DFT results

ordered Sr0.5Ca0.5TcO3 (Pmc21), transition: Néel by PBE force theorem, mean field -> mean-field T_N from force-theorem exchange parameters 1025 K